Compound & Symmetry & Functional & Remark & Formation energy [eV atom⁻¹] \\
\hline
Y2Pd5PtSi & Cm & SOGGA11 & doubtful: it includes the strain energy of another functional's geometry & -0.95 \\
SmCo2Ge2 & I4/mmm & r²SCAN & - & -0.56 \\